{"formula": "Ga₂Mg₂S₄Se", "sg": "P3̄m1, no. 164", "case": "self-localized electron", "xc": "r²SCAN+rVV10", "remark": "no self-trapped carrier was found", "energy gain upon self-trapping [eV]": 0.00}
{"formula": "HgCdS₂ (mercury cadmium sulfide)", "sg": "Pmn2₁, no. 31", "case": "hole self-trapping", "xc": "r²SCAN+rVV10", "remark": "no self-trapped carrier was found", "energy gain upon self-trapping [eV]": 0.00}
{"formula": "AlN", "sg": "F-43m", "case": "self-trapped electron", "xc": "r²SCAN", "remark": "no self-trapped carrier was found", "energy gain upon self-trapping [eV]": 0.00}
{"formula": "trigonal tellurium", "case": "self-localized electron", "xc": "r²SCAN+rVV10", "remark": "no self-trapped carrier was found", "energy gain upon self-trapping [eV]": 0.00}
{"formula": "K₂Au₂SnS₄ (potassium gold tin sulfide)", "sg": "P1̄, no. 2", "case": "hole self-trapping", "xc": "r²SCAN+rVV10", "remark": "no self-trapped carrier was found", "energy gain upon self-trapping [eV]": 0.00}
{"formula": "O₆P₂Pt", "sg": "Pmna, no. 53", "case": "self-localized electron", "xc": "r²SCAN", "energy gain upon self-trapping [eV]": 1.07, "depth of the level below the bottom of the conduction band [eV]": 2.24, "lattice distortion energy [eV]": 1.17, "hopping energy barrier E_hop [eV]": 0.48}
{"formula": "Ge4TeSe3", "sg": "R3m", "case": "self-trapped hole", "xc": "r²SCAN+rVV10", "remark": "no self-trapped carrier was found", "energy gain upon self-trapping [eV]": 0.00}
{"formula": "Hf₇ZrO₁₆ (hafnium zirconium oxide)", "sg": "P1̄, no. 2", "case": "self-localized electron", "xc": "r²SCAN", "energy gain upon self-trapping [eV]": 0.35, "depth of the level below the bottom of the conduction band [eV]": 1.10, "lattice distortion energy [eV]": 0.75}